monoclinic BiSbF$_8$ (#11) was studied in r2SCAN+rVV10, where its second-order elastic constant C$_{44}$ equals 16.0 GPa, its second-order elastic constant C$_{55}$ equals 22.3 GPa, its second-order elastic constant C$_{66}$ equals 12.7 GPa, its second-order elastic constant C$_{15}$ equals 3.4 GPa, its second-order elastic constant C$_{25}$ equals -4.9 GPa and its second-order elastic constant C$_{35}$ equals 2.2 GPa. Within r2SCAN, orthorhombic Al$_3$Rh$_2$NiTi$_2$Hf (#38) is found to have an unscreened free-carrier plasma energy ħω_p of 1.59 eV, a minimum Drude plasma frequency over polarization directions of 0.81 eV, an energy of the lowest plasmon mode of 16.59 eV, a fraction of incident sunlight absorbed by an opaque specimen of 42 %, a VLT (10 nm film) of 20 % and a hyperbolic bandwidth of 0.00 eV. Within r2SCAN, trigonal Ti$_4$PdTe$_8$ (#164) (remark: the magnetic order is undecided) is found to have a maximum atomic magnetic moment μ$_{max}$ of 0.35 Bohr magnetons, a saturation magnetic polarisation J$_s$ of 0.00 T, a magnitude of the spin polarisation of the Fermi-level density of states of 0.00 % and an energy gain of the FM state over the most stable alternative spin configuration of -3.8 meV per magnetic atom. Within r2SCAN+rVV10, monoclinic AgYSr$_2$Se$_4$ (#10) is found to have a bulk/shear modulus ratio of 2.07, a longitudinal sound velocity of 4.17 km s⁻¹, a shear sound velocity of 2.26 km s⁻¹, an average acoustic velocity of 2.52 km s⁻¹, a Debye characteristic temperature of 251 K and an amorphous limit of the lattice thermal conductivity of 0.54 W/m·K.